Simulation summary

crystal & space group & method & energy above hull (E_hull) [meV atom⁻¹] & cohesive energy [eV atom⁻¹] & density of states at the Fermi energy [per eV per atom] & Sommerfeld constant without mass enhancement [mJ/(mol K²)] & density ρ [g/cm³] & formation energy E_f calculated with spin–orbit coupling (SOC) [eV atom⁻¹] \\
\hline
Y2PtGe3 & Fmmm & DFT-r2SCAN & 4 & 5.22 & 0.43 & 6.12 & 7.90 & -0.955 \\
cubic V4SbTe8 & No. 216 & r2SCAN+rVV10 & 83 & 3.70 & 0.73 & 22.5 & 6.15 & -0.416 \\